Simulation summary

Q: What does r2SCAN+U+rVV10 give for InCrF<sub>4</sub> (space group C2/m)?
A: The hole mass within layers is 0.51 m_e, the hole density of states mass is 0.79 m_e, the effective density of valence states at 300 K is 1.8e+19 per cm³, the distance to the next valence band of its spin is 2.27 eV and the distance to the valence top of the other spin is 0.14 eV.